Computed values

DFT (PBEsol) predicts that hexagonal GdHgGa [P63/mmc, #194] has a unit cell volume of 131.4 Å³ and a number of atoms in the cell of 6.

PET-OMAD-S (machine-learned potential) gives tetragonal SrMgAl [P4/nmm, #129] a unit cell volume (Z = 2) of 171.1 Å³ and a volume per atom of 28.52 Å³.

DFT (PBEsol) gives monoclinic CoNi4Cu3 [P2/m, #10] a unit cell volume (8 atoms) of 85.72 Å³.

r2SCAN meta-GGA predicts that hexagonal ScCoSi2 [P63/mmc, #194] has a unit cell volume of 113.4 Å³, a number of atoms in the cell of 8 and a volume per atom of 14.17 Å³.

AM05 gives ScZr3S [Pm-3m] a unit cell volume (Z = 1) of 112.3 Å³ and a volume per atom of 22.46 Å³.

r2SCAN+rVV10 gives orthorhombic Fr2SnBi2 [Ibam, #72] a unit cell volume of 1008 Å³ and a number of formula units Z of 4.

DFT (PBEsol) gives trigonal Hg4Se3Te [P3m1, #156] a unit cell volume (8 atoms) of 242.0 Å³ and a volume per atom of 30.25 Å³.

r2SCAN meta-GGA gives orthorhombic MnFeB4 [Pmc21, #26] a unit cell volume (12 atoms) of 87.00 Å³.